Mg2Ru5GaP2 (space group P4/mbm)
functional: r2SCAN meta-GGA
ΔE_hull: 0.0 meV/atom
E_coh: 4.94 eV atom⁻¹
total density of states (TDOS) at EF: 0.55 per eV per atom
bare electronic specific heat coefficient γ: 12.9 mJ/(mol K²)
theoretical density: 7.99 g/cc

PdCu2Ag (space group Fm-3m)
functional: r2SCAN meta-GGA
ΔE_hull: 64 meV/atom
E_coh: 3.72 eV atom⁻¹
total density of states (TDOS) at EF: 0.28 per eV per atom
bare electronic specific heat coefficient γ: 2.68 mJ/(mol K²)
theoretical density: 10.32 g/cc

orthorhombic EuPtSb (space group Pnma)
functional: r2SCAN meta-GGA
ΔE_hull: 0.0 meV/atom
E_coh: 4.60 eV atom⁻¹
total density of states (TDOS) at EF: 0.76 per eV per atom
bare electronic specific heat coefficient γ: 5.34 mJ/(mol K²)
theoretical density: 11.1 g/cc
E_form (SOC): -1.120 eV atom⁻¹

Mn5Al (space group Cmmm)
functional: r2SCAN meta-GGA
ΔE_hull: 24 meV/atom
E_coh: 3.39 eV atom⁻¹
total density of states (TDOS) at EF: 0.63 per eV per atom
bare electronic specific heat coefficient γ: 9.00 mJ/(mol K²)
theoretical density: 6.05 g/cc

orthorhombic Y6Pt5Cu (space group Immm)
functional: r2SCAN meta-GGA
ΔE_hull: 70 meV/atom
E_coh: 5.86 eV atom⁻¹
total density of states (TDOS) at EF: 0.58 per eV per atom
bare electronic specific heat coefficient γ: 16.4 mJ/(mol K²)
theoretical density: 10.32 g/cc
E_form (SOC): -1.087 eV atom⁻¹

Zr2V4Ga3C3 (space group C2/c)
functional: r2SCAN meta-GGA
ΔE_hull: 0.0 meV/atom
E_coh: 5.84 eV atom⁻¹
total density of states (TDOS) at EF: 0.46 per eV per atom
bare electronic specific heat coefficient γ: 13.0 mJ/(mol K²)
theoretical density: 6.73 g/cc

Sc3Pd2In3 (space group P-62m)
functional: r2SCAN meta-GGA
ΔE_hull: 1 meV/atom
E_coh: 4.20 eV atom⁻¹
total density of states (TDOS) at EF: 0.56 per eV per atom
bare electronic specific heat coefficient γ: 10.56 mJ/(mol K²)
theoretical density: 7.08 g/cc

tetragonal HfTiAg2 (space group P4mm)
functional: r2SCAN meta-GGA
ΔE_hull: 17 meV/atom
E_coh: 4.26 eV atom⁻¹
total density of states (TDOS) at EF: 0.59 per eV per atom
bare electronic specific heat coefficient γ: 5.56 mJ/(mol K²)
theoretical density: 10.11 g/cc
E_form (SOC): -0.069 eV atom⁻¹